Simulation summary

Formula, Space group, Functional, Result
Mg-Mo-Ru-Ir compound MgMoRuIr, F-43m, DFT (PBEsol), unit cell volume 231.5 Å³; number of atoms in the cell 16; volume per atom 14.47 Å³
Mo-Sn compound MoSn2, P6222, r2SCAN meta-GGA, unit cell volume (Z = 6) 375.6 Å³
SiSn, R3m, SevenNet-0 (machine-learned potential), unit cell volume (hexagonal axes) 831.4 Å³; number of formula units Z 15
Zr2IrPtGeAs, P21/m, r2SCAN+D4, unit cell volume 201.2 Å³; number of formula units Z 2